{"formula": "ZrZnCu", "sg": "P-6m2", "xc": "MACE-MPA-0 (machine-learned potential)", "E_f [eV/atom]": -0.2}
{"formula": "K2AuH", "sg": "R-3m", "xc": "rSCAN", "remark": "doubtful: it includes the strain energy of another functional's geometry", "E_f [eV/atom]": -0.2}